{"formula": "Y5Si2Se2", "sg": "Cmce", "xc": "r2SCAN meta-GGA", "field gradient Vzz (Si) [×10²¹ V/m²]": 2.86, "field gradient's asymmetry (Si)": 0.23, "field gradient Vzz (Se) [×10²¹ V/m²]": 1.37, "field gradient's asymmetry (Se)": 0.10}
{"formula": "ZnGaPS", "sg": "R3m", "xc": "r2SCAN meta-GGA", "highest mode slope [cm-1/GPa]": 5.8, "highest mode Gruneisen parameter": 1.26, "least Gruneisen parameter of modes from 50 cm-1": -0.9, "bulk modulus [GPa]": 82}